Calculated properties

formula & method & E$_{v}$(film) - E$_{v}$(substrate) [eV] & E$_{c}$(film) - E$_{c}$(substrate) [eV] \\
\hline
P63mc KSnAs(10-10) on Fm-3m SrS(100) & r²SCAN+rVV10 with HSE06 band edges & 2.71 & 0.154 \\
Si(100) [Fd$\bar{3}$m] with an AlInAs$_{2}$(001) [P$\bar{4}$m2] [zincblende (100)] overlayer & r²SCAN+rVV10 with HSE06 band edges & -0.555 & -0.273 \\